Calculated properties

Ba1 Bi1 O6 Sb1 [No. 163], O vacancy (V_{O}) by DD-RSH-CAM (remark: further charges may be stable) => trap level E_t − E_v (2+/+) 2.64 eV, trap depth E_c − E_t (2+/+) 2.30 eV, trap level E_t − E_v (+/0) 2.92 eV, trap depth E_c − E_t (+/0) 2.02 eV
Co1 Ir3 [No. 221] by r2SCAN => DOS at the Fermi level (SOC included) 0.93 per eV per atom, SOC-corrected cohesive energy 5.92 eV per atom
Ba3As2P [P-62m] by r²SCAN and r²SCAN+rVV10 => ε(0) 13
Pd₇Se₂(100)/CsICl₂(011̄2) by r²SCAN+rVV10 (remark: this method failed a lab check: work of separation) => work of separation W_sep 1.02 J m-2
Pt2 Sn1 Y2 [No. 127] by MACE-MPA-0 (machine-learned potential) => C44 48.21 GPa, VRH Poisson's ratio 0.332, isotropic aggregate V_P 3.785 km/s, S-wave velocity of the polycrystalline material 1.900 km/s, θ_D from the mean sound velocity 225.0 K
In4 Mg1 Ti2 [No. 139] by r2SCAN => mean Bader atomic volume of magnesium 7.1 Å3, mean Bader atomic volume of titanium 13.4 Å3, mean Bader atomic volume of indium 30.2 Å3
Ho1 Mn2 [No. 227] by r2SCAN => 5d-projected electron count per Ho site in the occupied bands 2.4, occupied Ho 5d band center relative to the Fermi level -1.72 eV, 3d-projected electron count per Mn site in the occupied bands 5.5, occupied Mn 3d band center relative to the Fermi level -3.30 eV
Fe1 Li1 O4 Si1 [No. 7] by HSE06 => theoretical band-gap energy 4.5 eV
Sr₂V₀.₁₂₅Ti₀.₈₇₅O₄ [No. 139], random solid solution by r²SCAN+U => V/N 14 Å³/atom
Cd2 Na1 [No. 191] by PBEsol => net magnetic moment μ 0.0 μB/atom
Y2ScZrO [P4/mmm] by r2SCAN => width of the hyperbolic frequency range 0.00 eV, avg. Im ε_inter for λ from 800 to 2500 nm 37
YZn(100)/Ru(101̄1) by r²SCAN+rVV10 => work of separation W_sep 4.21 J m-2, smallest cross-interface atomic separation 2.44 Å, contact potential difference (CPD) -0.674 eV
YTaO4 [P21/c], holes by HSE06 with spin–orbit coupling => 900 K Seebeck coefficient when doped to 1e+18 carriers per cubic centimeter 868 uV/K, 900 K Seebeck coefficient when doped to 1e+19 carriers per cubic centimeter 670 uV/K, 900 K Seebeck coefficient when doped to 1e+20 carriers per cubic centimeter 472 uV/K, 900 K Seebeck coefficient when doped to 1e+21 carriers per cubic centimeter 276 uV/K
Mg2Ni3Ir [P63/mmc] by r2SCAN => width of the hyperbolic frequency range 0.00 eV, avg. Im ε_inter for λ from 800 to 2500 nm 51
Al2 Fe2 Ir1 Pd1 Ti2 [No. 115] by r2SCAN => magnitude of C_Q(Pd) 14.3 MHz, frequency of the uppermost Pd NQR line 4.09 MHz, principal EFG component V_zz at the Al site 0.36 ×10²¹ V/m², Al-site field-gradient asymmetry parameter 0.76, magnitude of C_Q(Al) 1.29 MHz, frequency of the uppermost Al NQR line 0.355 MHz
Mg2 Pt8 Sb1 [No. 123] by r2SCAN => formation energy per atom -0.6 eV per atom
Ca1 Ni2 Zn3 [No. 191] by r2SCAN => interband part of Im ε(ω) at a photon energy of 0.5 eV 64, interband part of Im ε(ω) at a photon energy of 0.75 eV 36, interband part of Im ε(ω) at a photon energy of 1 eV 31, interband part of Im ε(ω) at a photon energy of 1.25 eV 14, interband part of Im ε(ω) at a photon energy of 1.5 eV 12, interband part of Im ε(ω) at a photon energy of 2 eV 13
Ge2 Nb5 Sb1 [No. 140] by r2SCAN => N(E_F) 0.52 per eV per atom
Ag3TaSe2S2 [Cmm2], electrons by HSE06 with spin–orbit coupling => maximum S²σ/τ at room temperature 15 ×10¹⁰ W/(m K² s), maximum S²σ/τ at 600 K 25 ×10¹⁰ W/(m K² s), maximum S²σ/τ at 900 K 26 ×10¹⁰ W/(m K² s)
Cl3 I1 Pd1 Rb2 [No. 38] by HSE06 => theoretical band-gap energy 2.2 eV
Be2 Se1 Te1 [No. 115] by r2SCAN => theoretical density 4.69 g/cm3, energy above the convex hull of competing phases 42 meV atom⁻¹, energy of cohesion 3.76 eV per atom
cadmium indium selenide [No. 111] by PBEsol => formation energy per atom -0.5 eV per atom
Ag3 Ga1 Mg6 [No. 11] by r2SCAN => 4d-projected electron count per Ag site in the occupied bands 9.9, occupied Ag 4d band center relative to the Fermi level -5.47 eV, 4s-projected electron count per Ga site in the occupied bands 1.7, occupied Ga 4s band center relative to the Fermi level -6.16 eV, 4p-projected electron count per Ga site in the occupied bands 3.5, occupied Ga 4p band center relative to the Fermi level -2.65 eV
Al2 In1 N3 [No. 156], +2.25% biaxial strain in the (10-10) plane by r2SCAN (remark: doubtful) => average electronic part of the relative permittivity 5.284, static refractive index n(0) averaged over directions 2.299